Simulation summary

r2SCAN gives Sc4NbRh5 in #123 an E above hull of 51 meV atom⁻¹, an E_coh of 5.87 eV atom⁻¹, a density of states at the Fermi level of 0.59 per eV per atom, a bare Sommerfeld coefficient of 13.8 mJ/(mol K²) and a crystallographic density Dx of 7.98 g/cm3. r2SCAN predicts that Sc2NbB6 in #191 has a softest optical mode frequency at q = 0 (negative if unstable) of 269.4 cm-1, a linear CTE α_avg (300 K) of 5.348 ppm/°C, an average Grüneisen parameter at 300 K of 1.371, a constant-pressure heat capacity (Cp) at 300 K of 141.12 J/(mol K) and a S(298.15 K) of 96.30 J/(mol K). r2SCAN gives AgIn2 with Ga on 3 of 16 In sites an excess volume relative to the pure elements of -3.57 %, a formation enthalpy ΔHf of -0.00765 eV/atom and an energy above the convex hull of competing phases of 0.032 eV/atom. PBEsol+DMFT predicts that FeCo7 in #187 has a linear specific heat coefficient γ of 98.88 mJ/(mol K²). r2SCAN gives LaPt4In6 in #121 an E above hull of 9 meV atom⁻¹, an E_coh of 4.48 eV atom⁻¹, a density of states at the Fermi level of 0.18 per eV per atom, a bare Sommerfeld coefficient of 4.6 mJ/(mol K²), a crystallographic density Dx of 10.8 g/cm3 and a heat of formation with spin-orbit effects included of -0.729 eV atom⁻¹. r2SCAN predicts that Sc4TiTa3N8 in #166 has an E above hull of 102 meV atom⁻¹, an E_coh of 7.00 eV atom⁻¹, a density of states at the Fermi level of 0.34 per eV per atom, a bare Sommerfeld coefficient of 13.0 mJ/(mol K²), a crystallographic density Dx of 8.56 g/cm3 and a heat of formation with spin-orbit effects included of -1.812 eV atom⁻¹. PBEsol gives Sc4Sb3Se in Pm-3m a softest optical mode frequency at q = 0 (negative if unstable) of 65.61 cm-1, a linear CTE α_avg (300 K) of 13.00 ppm/°C, an average Grüneisen parameter at 300 K of 1.733, a constant-pressure heat capacity (Cp) at 300 K of 195.36 J/(mol K) and a S(298.15 K) of 282.88 J/(mol K). r2SCAN gives Eu2AgSi3 in #70 an E above hull of 0.0 meV atom⁻¹, an E_coh of 4.13 eV atom⁻¹, a density of states at the Fermi level of 0.50 per eV per atom, a bare Sommerfeld coefficient of 7.08 mJ/(mol K²) and a crystallographic density Dx of 6.17 g/cm3. r2SCAN predicts that NiCu2 in Pnma has an E above hull of 39 meV atom⁻¹, an E_coh of 4.11 eV atom⁻¹, a density of states at the Fermi level of 0.51 per eV per atom, a bare Sommerfeld coefficient of 3.60 mJ/(mol K²) and a crystallographic density Dx of 9.32 g/cm3. PBEsol+DMFT predicts that the (100) RhAl8 surface in #139 (4.2 Å slab) has a linear specific heat coefficient γ of 17.289 mJ/(mol K²). r2SCAN predicts that Ba2Sc2O5 in P4/mmm has a lattice vibrational entropy at 50 K of 22.5 J/(mol K), a lattice vibrational entropy at 100 K of 68.4 J/(mol K), a lattice vibrational entropy at 200 K of 156.6 J/(mol K), a lattice vibrational entropy at 298 K of 225.9 J/(mol K), a lattice vibrational entropy at 600 K of 368.1 J/(mol K) and a lattice vibrational entropy at 1000 K of 478.8 J/(mol K). r2SCAN+rVV10 predicts that AlSiON glass (26.1 at.% Al, 14.1 at.% Si, 44.9 at.% O and 15 at.% N) (remark: a learned potential made the glass) has a phonon contribution to the entropy at 300 K of 1.52 k_B per atom and a ZPVE of 97.8 meV atom⁻¹. r2SCAN gives Cr3FeP4 in #6 an E above hull of 58 meV atom⁻¹, an E_coh of 4.07 eV atom⁻¹, a density of states at the Fermi level of 0.34 per eV per atom, a bare Sommerfeld coefficient of 6.40 mJ/(mol K²) and a crystallographic density Dx of 5.34 g/cm3. PBEsol+DMFT predicts that NbRu3B in #221 has a linear specific heat coefficient γ of 4.175 mJ/(mol K²). PBEsol+DMFT predicts that RuCo3Ag in #160 (at a pressure of 4 GPa) has a linear specific heat coefficient γ of 54.00 mJ/(mol K²). r2SCAN gives Ca4Pd2N in I4/mmm an E above hull of 108 meV atom⁻¹, an E_coh of 3.71 eV atom⁻¹, a density of states at the Fermi level of 0.48 per eV per atom, a bare Sommerfeld coefficient of 7.84 mJ/(mol K²) and a crystallographic density Dx of 3.94 g/cm3. r2SCAN predicts that NaC2O2 in P21/c has a CV,m at 50 K of 15.5 J/(mol K), a CV,m at 100 K of 39.0 J/(mol K), a CV,m at 200 K of 63.0 J/(mol K), a CV,m at 298 K of 77.0 J/(mol K), a CV,m at 600 K of 101.0 J/(mol K) and a CV,m at 1000 K of 113.5 J/(mol K). r2SCAN gives Mg4IrAg3 in #123 an E above hull of 0.0 meV atom⁻¹, an E_coh of 3.08 eV atom⁻¹, a density of states at the Fermi level of 0.26 per eV per atom, a bare Sommerfeld coefficient of 4.88 mJ/(mol K²), a crystallographic density Dx of 7.44 g/cm3 and a heat of formation with spin-orbit effects included of -0.253 eV atom⁻¹. r2SCAN predicts that CaCu5-type SrCu5 has an E above hull of 0.0 meV atom⁻¹, an E_coh of 3.59 eV atom⁻¹, a density of states at the Fermi level of 0.47 per eV per atom, a bare Sommerfeld coefficient of 6.60 mJ/(mol K²) and a crystallographic density Dx of 7.16 g/cm3. PBEsol+DMFT predicts that VZnCd2In3 in #12 has a linear specific heat coefficient γ of 8.526 mJ/(mol K²). r2SCAN+rVV10 predicts that Ge-Se-Te-Sb glass (27 at.% Se, 18 at.% Te and 5 at.% Sb, balance Ge) (remark: a learned potential made the glass) has a phonon contribution to the entropy at 300 K of 5.03 k_B per atom and a ZPVE of 24.6 meV atom⁻¹. r2SCAN predicts that CoSi4 in #139 has an E above hull of 130 meV atom⁻¹, an E_coh of 4.79 eV atom⁻¹, a density of states at the Fermi level of 0.22 per eV per atom, a bare Sommerfeld coefficient of 2.55 mJ/(mol K²) and a crystallographic density Dx of 4.08 g/cm3. PBEsol+DMFT gives Ti4PdCu in #97 a linear specific heat coefficient γ of 24.504 mJ/(mol K²). r2SCAN predicts that Y2Pd2B2CN in P4mm has an E above hull of 73 meV atom⁻¹, an E_coh of 6.06 eV atom⁻¹, a density of states at the Fermi level of 0.31 per eV per atom, a bare Sommerfeld coefficient of 5.76 mJ/(mol K²) and a crystallographic density Dx of 6.86 g/cm3.